1. BaAl2O(BO3)2 (space group R32): DFT (r2SCAN) powder d 0.78 pm/V, largest d with pump and harmonic polarised alike 1.13 pm/V, Miller ratio 0.282 pm/V
2. SrCaNF (space group R3m, No. 160): DFT (r2SCAN) powder d 18.3 pm/V, largest d with pump and harmonic polarised alike 27.2 pm/V, Miller ratio 0.525 pm/V
3. SrAs (space group P-62m, No. 189): DFT (r2SCAN) powder d 2.75 pm/V, largest d with pump and harmonic polarised alike 3.98 pm/V, Miller ratio 0.011 pm/V
4. K(NH3)2NH2 (space group C222_1, No. 20): DFT (r2SCAN) powder d 0.08 pm/V, largest d with pump and harmonic polarised alike 0.11 pm/V, Miller ratio 0.024 pm/V
5. Li2B10H10 (space group P6_422, No. 181): DFT (r2SCAN) powder d 0.00 pm/V, largest d with pump and harmonic polarised alike 0.00 pm/V
6. Pb2B2O5 (space group P1, No. 1): DFT (r2SCAN) powder d 3.15 pm/V, largest d with pump and harmonic polarised alike 5.20 pm/V, Miller ratio 0.099 pm/V
7. AgBS2 (space group P2_1, No. 4): DFT (r2SCAN) powder d 30.8 pm/V, largest d with pump and harmonic polarised alike 52.7 pm/V, Miller ratio 0.238 pm/V
8. AgCd2GaSe4 (space group I-42m): DFT (r2SCAN) powder d 28.9 pm/V, largest d with pump and harmonic polarised alike 39.5 pm/V, Miller ratio 0.130 pm/V
9. Ca4BiSbO (space group I4mm, No. 107): DFT (r2SCAN) powder d 2.53 pm/V, largest d with pump and harmonic polarised alike 2.81 pm/V, Miller ratio 0.007 pm/V
10. ZnAlPS (space group R3m): DFT (r2SCAN) powder d 11.7 pm/V, largest d with pump and harmonic polarised alike 16.6 pm/V, Miller ratio 0.077 pm/V